compound  space group  theory  result
Sc2NiP  P2_1/m, monoclinic  r²SCAN  G-modulus 68.6 GPa; E-modulus 171 GPa; Poisson's coefficient ν 0.25; volumetric mass density 4.44 g/cm³; inverse volume compressibility 112 GPa; A^U 0.11
La2Rh4Ge3P  P-4m2  r²SCAN  G-modulus 56.2 GPa; E-modulus 149 GPa; Poisson's coefficient ν 0.33; volumetric mass density 8.52 g/cm³; inverse volume compressibility 142 GPa; A^U 0.09
Zr2RuGa3  Cm, monoclinic  r²SCAN  G-modulus 49 GPa; E-modulus 129 GPa
Pd5Zn2As  Pbam, orthorhombic  r²SCAN  G-modulus 40 GPa; E-modulus 111 GPa
Sc3MoO6  Ia-3, cubic  r2SCAN+U  G-modulus 78 GPa; E-modulus 205 GPa
Hg8Zn3MnSe12  P1  r2SCAN+rVV10  G-modulus 16 GPa; E-modulus 44 GPa
Zr2RhIrAs2  Pm, monoclinic  r²SCAN  G-modulus 65.7 GPa; E-modulus 174 GPa; Poisson's coefficient ν 0.32; volumetric mass density 9.19 g/cm³; inverse volume compressibility 164 GPa; A^U 0.14
C7H6NNaO3S2  P212121  r2SCAN+rVV10  G-modulus 8.0 GPa; E-modulus 20.3 GPa; Poisson's coefficient ν 0.27; volumetric mass density 1.77 g/cm³; inverse volume compressibility 14.1 GPa; A^U 0.98
Zr4RhGe  I422, tetragonal  r²SCAN  G-modulus 35.8 GPa; E-modulus 98.5 GPa; Poisson's coefficient ν 0.37; volumetric mass density 7.55 g/cm³; inverse volume compressibility 130 GPa; A^U 0.64
LiSr2TcO6  I4/m, tetragonal  r²SCAN  G-modulus 41 GPa; E-modulus 109 GPa
Si2Te  Cmcm, orthorhombic  r2SCAN+rVV10  G-modulus 22 GPa; E-modulus 54 GPa
AgAu4ZnAl2  R-3m, rhombohedral  r²SCAN  G-modulus 19.7 GPa; E-modulus 56.5 GPa; Poisson's coefficient ν 0.43; volumetric mass density 13 g/cm³; inverse volume compressibility 134 GPa; A^U 9.2
Ca4NdO5  I4/m  r²SCAN  G-modulus 80 GPa; E-modulus 198 GPa
Fe3Al2B2  Cmmm, orthorhombic  r²SCAN  G-modulus 123 GPa; E-modulus 299 GPa
LaPtCu  P6_3/mmc, hexagonal  r²SCAN  G-modulus 17.6 GPa; E-modulus 49.9 GPa; Poisson's coefficient ν 0.41; volumetric mass density 10.2 g/cm³; inverse volume compressibility 90.4 GPa; A^U 1.2
Sr3Ga2Sn4  C2/m  r²SCAN  G-modulus 22.5 GPa; E-modulus 56.9 GPa; Poisson's coefficient ν 0.26; volumetric mass density 5.46 g/cm³; inverse volume compressibility 39.2 GPa; A^U 0.88